Crystal  Space group  Functional  Theoretical E_g (one spin channel) [eV]
Rb3Be2F8  R-3m  HSE06  9.92
TlNi2IrO6  R3  HSE06  2.32
SrLa2Mn3O9  P-3m1  HSE06  4.30
Ba3Mn2MoO9  P-3m1  HSE06  3.33
Mn3Se2S4  P3m1  HSE06  1.53
Ag3GeF8  C222  HSE06  3.86
Ti4VS8  R-3m  HSE06  0.86
RbCm2F8  C2/m  HSE06  7.86
Ba4Ir2O9  P-3m1  HSE06  3.65
Ag3FeO4  I-42m  HSE06  2.13
YMnSe3  Pnma  HSE06  1.13
SrCaFeO4  I4mm  HSE06  2.20